{"compound": "trigonal Al3NP2", "space_group": "P3m1, trigonal", "method": "SevenNet-0 (machine-learned potential)", "conventional cell volume (6 atoms) [Å³]": 102.2}
{"compound": "MgAg2SnS4", "space_group": "P-42m", "method": "DFT (LDA)", "conventional cell volume [Å³]": 179.0, "number of atoms in the cell": 8}
{"compound": "D03-ordered Fe3Al", "method": "optB86b-vdW", "conventional cell volume [Å³]": 185.0, "number of formula units Z": 4}
{"compound": "monoclinic Pd5Se4", "space_group": "P2_1/c, monoclinic", "method": "DFT-r2SCAN", "conventional cell volume (18 atoms) [Å³]": 340.6}